Calculated properties

crystal & symmetry & theory & result \\
\hline
HfZrNbTe6 & P3m1 & rev-vdW-DF2 & unit cell volume 266.7 Å³; number of atoms in the cell 9; volume per atom 29.63 Å³ \\
CaYSe$_{2}$ & Fd$\bar{3}$m & PET-OMat-S (machine-learned potential) & unit cell volume (64 atoms) 1599 Å³; volume per atom 24.98 Å³ \\